Simulation summary

| formula | symmetry | system | functional | remark | result |
|---|---|---|---|---|---|
| Sc$_{17}$AlMo$_{3}$O$_{36}$ | P1 | - | r²SCANh | - | theoretical bandgap 3.62 eV |
| NaLi$_{2}$LaP$_{2}$ | P$\bar{3}$m1 | - | PET-OMat-S (machine-learned potential) | - | lowest optical-branch frequency at the BZ center (negative for an imaginary mode) 108.8 cm-1; lattice thermal conductivity at 300 K, averaged over x, y and z 2.069 W/m-K; lattice thermal conductivity perpendicular to the c axis at 300 K 2.513 W/m-K; κ$_{L}$ along the c axis at 300 K 1.181 W/m-K; Tr(κ$_{L}$)/3 at 300 K with zero isotopic mass variance 2.077 W/m-K |
| rutile NiF2 | P42/mnm | at 600 K | r²SCAN+U | - | frequency at 50% cumulative lattice thermal conductivity for 100 nm grains 123 cm-1; frequency at 90% cumulative lattice thermal conductivity for 100 nm grains 241 cm-1 |
| Ti$_{2}$Ta$_{6}$W | P$\bar{3}$m1 | - | r2SCAN | - | PDOS(E$_{F}$) of titanium 3d orbitals per eV per atom of Ti 1.32; PDOS(E$_{F}$) of tantalum 5d orbitals per eV per atom of Ta 0.91; PDOS(E$_{F}$) of tungsten 5d orbitals per eV per atom of W 0.62 |
| PbSe$_{3}$ | P2$_{1}$/m | - | GW (G0W0 from r²SCAN) | - | theoretical bandgap 0.63 eV |
| Tl-2212 (Tl$_{2}$Ba$_{2}$CaCu$_{2}$O$_{8}$) | - | - | r²SCAN+D4 | in its own antiferromagnetic order | net spin moment 0.00 Bohr magnetons per atom |
| Mg$_{2}$SnSiAs$_{4}$ | I$\bar{4}$ | - | r2SCAN | - | r²SCAN energy gap without spin-orbit interaction 1.61 eV |
| hexagonal GeSb$_{4}$Te$_{7}$ | P$\bar{3}$m1 | +1.6% uniaxial strain along [1-100] | rVV10 | - | lowest optical-branch frequency at the BZ center (negative for an imaginary mode) -35.75 cm-1 |
| K$_{3}$Bi(PO$_{4}$)$_{2}$ | P2$_{1}$/m | - | r2SCAN | - | occupation n_3p per K atom 6.0; centre of gravity of the occupied K 3p states with respect to the top of the valence band -11.40 eV; occupation n_6s per Bi atom 1.9; centre of gravity of the occupied Bi 6s states with respect to the top of the valence band -7.79 eV; occupation n_6p per Bi atom 1.2; centre of gravity of the occupied Bi 6p states with respect to the top of the valence band -4.49 eV |
| fluorite CaF$_{2}$ | - | La$_\text{Ca}$–F$_\text{i}$ pair | PBE0 | the host may rearrange around La_Ca–F_i(-1) | E(0/-) - E$_{VBM}$ 9.46 eV |
| AuAsO$_{2}$ | P2$_{1}$/m | - | HSE06 | - | theoretical bandgap 2.36 eV |
| SrNiSi | Pnma | - | r2SCAN | - | occupation n_3d per Ni atom 9.0; DOS-weighted average of E − E$_{F}$ over occupied Ni 3d states -2.15 eV; occupation n_3p per Si atom 3.6; DOS-weighted average of E − E$_{F}$ over occupied Si 3p states -2.54 eV |
| LiY$_{5}$S$_{8}$ | I$\bar{4}$ | - | HSE06 | - | theoretical E$_{g}$^dir 2.92 eV; theoretical band gap in the presence of spin-orbit coupling 2.88 eV |
| CaMnIrSi$_{2}$ | I$\bar{4}$m2 | - | r2SCAN | - | product of resistivity and electron mean free path along the least favourable axis 22.5 ×10⁻¹⁶ Ω m²; transport spin polarisation 38 % |
| Al on top of SiGe(100) | - | - | r2SCAN | - | interface energy E$_{int}$ 0.924 J m-2 |
| Sr$_{3}$Y$_{2}$O$_{6}$ | I4/mmm | - | r2SCAN | - | E$_{hull}$ 179 meV per atom; crystal binding energy relative to isolated atoms 6.00 eV per atom; volumetric mass density 4.74 g/cc |
| SrMoO$_{3}$ | Ibam | - | HSE06 | - | theoretical bandgap 1.17 eV |
| Im-3m Ta(110) on P-3m1 CaMg2As2(10-11) | - | - | r²SCAN+rVV10 | this method failed a lab check: work of separation | work of separation 1.50 J m-2 |
| CrTiTaO6 | P42nm | - | r²SCAN+U | - | F$_{vib}$ including zero-point energy at 50 K 73 meV per atom; F$_{vib}$ including zero-point energy at 100 K 72 meV per atom; F$_{vib}$ including zero-point energy at 200 K 64 meV per atom; F$_{vib}$ including zero-point energy at 298 K 51 meV per atom; F$_{vib}$ including zero-point energy at 600 K -27 meV per atom; F$_{vib}$ including zero-point energy at 1000 K -184 meV per atom |
| PrAl3B4O12 | C2/c, No. 15 | - | r2SCAN | without LO-TO splitting | highest-frequency Γ mode without LO–TO splitting 1412 cm-1 |
| Sr$_{2}$Cu$_{4}$Ge$_{3}$Sb | P$\bar{4}$m2 | - | r2SCAN | - | Fermi-level density of states g(E$_{F}$) in the presence of SOC 0.39 per eV per atom |
| CoNiSn | P$\bar{6}$2m | - | r²SCAN+rVV10 | - | ΔE$_{f}$ 0.24 eV per atom |
| V$_{5}$Pd$_{4}$Au$_{6}$ | C2/m | double counting: fixed, bands: r2scan, kelvin: 600 | r²SCAN+DMFT at 600 K with a fixed double counting | - | share of the density of states projected onto magnetic ions at the poorer gap edge in dynamical mean-field theory (0 if there is no gap or a wide band sets it) 0.00 % |
| CsNaZnS2 | C2/c | - | optPBE-vdW | - | m$_{h}$* (harmonic average over directions) 0.852 m_e |
| LiGaSTe | Cc | - | r2SCAN | - | theoretical bandgap 2.59 eV |
| Ag$_{4}$Ga$_{3}$Al | C2/m | - | r2SCAN | - | ε$_{2}$^inter(3 eV) 7.3; ε$_{2}$^inter(5 eV) 3.4 |
| LiMg$_{4}$RhF$_{12}$(111) slab | Cmm2 | - | r2SCAN | may be polar | surface energy per unit area 0.93 J m-2 |
| Ga$_{2}$S$_{2}$Te | I4$_{1}$md | Sn$_\text{Te}$, 1 in 6 | PBEsol | - | substitutional energy 1.63 eV |
| KPr(CO$_{3}$)$_{2}$ | C2/c | - | r2SCAN | - | electron effective mass perpendicular to the bc plane 0.98 m_e; b-axis electron effective mass 1.1 m_e; electron effective mass along c 4.5 m_e |
| Hg$_{3}$Zn$_{3}$Se$_{4}$Te$_{2}$ | P3m1 | - | B3LYP | doubtful: the k-mesh, or the interpolation on it, may be too coarse | theoretical bandgap 0.39 eV |
| TaNiRuZn | I$\bar{4}$m2 | - | r2SCAN | - | R(450 nm) 55 %; R(550 nm) 57 %; R(633 nm) 53 %; R(650 nm) 53 % |
| ScInSe2 | R-3m | - | r²SCAN+rVV10 | - | F$_{vib}$ including zero-point energy at 50 K 22 meV per atom; F$_{vib}$ including zero-point energy at 100 K 15 meV per atom; F$_{vib}$ including zero-point energy at 200 K -13 meV per atom; F$_{vib}$ including zero-point energy at 298 K -51 meV per atom; F$_{vib}$ including zero-point energy at 600 K -214 meV per atom; F$_{vib}$ including zero-point energy at 1000 K -490 meV per atom |